Calculated properties

K3Ba2NpO6 (space group C2/m) by r2SCAN meta-GGA -> Np-projected spin moment magnitude from a calculation with spin-orbit coupling 1.71 Bohr magnetons, total spin mag. moment incl. SO coupling 1.87 μB per formula unit
RuAl<sub>3</sub> (space group P6<sub>3</sub>/mmc) by DFT-LDA (remark: doubtful: it includes the strain energy of another functional's geometry) -> formation enthalpy -0.5 eV atom⁻¹
Sc<sub>2</sub>MnAl (space group P4/mmm) by r2SCAN meta-GGA -> ρλ along the worst axis 22.2 ×10⁻¹⁶ Ω m², spin polarization of the current 22 %
Mg<sub>5</sub>RhAg<sub>4</sub> (space group P4/mmm) by r2SCAN meta-GGA -> Rh 4d partial density of states at the Fermi level per eV per Rh atom 0.37, Ag 4d partial density of states at the Fermi level per eV per Ag atom 0.030